When ordered PbS₀.₅Se₀.₅ in R3̄m is calculated with PET-MAD-S 1.6 (machine-learned potential), the volume of the unit cell (hexagonal axes, 12 atoms) is 337.6 Å³.
We ran PET-OMat-S (machine-learned potential) on In₃VO₄ in Imm2 and found that its unit cell volume (Z = 2) is 326.8 Å³ and its volume per atom is 20.43 Å³.
When face-centered cubic elemental tantalum is calculated with LDA, the conventional cell volume is 70.87 Å³ and the number of atoms in the cell is 4.
We ran r2SCAN+SOC on Ba₂Rh₂Ga in R3̄m and found that its unit cell volume (hexagonal axes) is 495.4 Å³, its number of atoms in the cell is 15 and its volume per atom is 33.03 Å³.
When GaVO₂ in R3̄m is calculated with r2SCAN, the unit cell volume (hexagonal axes, Z = 3) is 134.8 Å³.
We ran r2SCAN+rVV10 on B₂SeS in R3m and found that its volume of the unit cell (hexagonal axes) is 179.6 Å³ and its number of formula units Z is 3.
When Ti in Fm-3m is calculated with GFN1-xTB (tight binding), the unit cell volume (4 atoms) is 73.47 Å³ and the volume per atom is 18.37 Å³.
We ran r2SCAN on ScPt6Sn in Fm-3m and found that its conventional cell volume is 512.6 Å³ and its number of formula units Z is 4.
We ran MACE-MPA-0 (machine-learned potential) on V₂RuNiSn₂ in I4̄2d and found that its volume of the unit cell is 428.2 Å³, its number of formula units Z is 4 and its volume per atom is 17.84 Å³.
When KMnO₂ in P2₁/m is calculated with r2SCAN+U+rVV10, the cell volume V is 209.8 Å³, the number of atoms in the cell is 16 and the volume per atom is 13.11 Å³.
When Sr2Ag2Ge in C2/c is calculated with r2SCAN, the volume of the conventional unit cell (20 atoms) is 515.9 Å³.
When ZrGeSi₂S₈ in I4̄ is calculated with PBEsol, the volume of the unit cell (Z = 2) is 440.3 Å³.
We ran r2SCAN on Li4OCl2 in I4/mmm and found that its volume of the conventional unit cell is 184.7 Å³, its number of formula units Z is 2 and its volume per atom is 13.19 Å³.
We ran rev-vdW-DF2 on TaRu2Ge in Fm-3m and found that its cell volume V is 239.0 Å³ and its number of atoms in the cell is 16.
We ran PBEsol on NiCu₅ in R32 and found that its cell volume V (hexagonal axes, Z = 3) is 200.4 Å³.
We ran r2SCAN+rVV10 on LaGeBi in Cmcm and found that its unit cell volume (Z = 4) is 339.8 Å³.